Computed values

| Formula | Symmetry | Theory | Result |
|---|---|---|---|
| Li2AuCuTe2 | P-6m2 | DFT (PBEsol) | volume of the unit cell 128.2 Å³; number of atoms in the cell 6 |
| Nb-Mo-Cu-Al compound NbMoCu2Al4 | P-4m2 | r2SCAN+SOC | volume of the unit cell (8 atoms) 116.7 Å³ |
| hafnium nickel germanide Hf6NiGe2 | P-62m | r2SCAN meta-GGA | volume of the unit cell 170.4 Å³; number of formula units Z 1 |
| aluminum telluride AlTe | P-3m1 | r2SCAN+rVV10 | volume of the unit cell 125.7 Å³; number of atoms in the cell 4; volume per atom 31.42 Å³ |
| CaMgSnPBr3 | Pmmm | DFT (PBEsol) | volume of the unit cell (7 atoms) 188.8 Å³ |
| potassium iron oxide K2FeO3 | Pbcn | r2SCAN+U | volume of the unit cell (24 atoms) 368.9 Å³; volume per atom 15.37 Å³ |
| LiBSe2 | P-4m2 | r2SCAN+rVV10 | volume of the unit cell (Z = 1) 69.92 Å³; volume per atom 17.48 Å³ |
| Mg2Zn3S2Se3 | R3m | DFT (PBEsol) | volume of the unit cell (hexagonal axes) 673.5 Å³; number of formula units Z 3; volume per atom 22.45 Å³ |